DFT results

Calculations on CaAg2Zn3 (P6/mmm) with r2SCAN yield a CIELAB lightness of 88, an a* (CIELAB colour) of -4, a yellowness (b*) of 13 and a colour coordinate C* (CIELAB) of 14.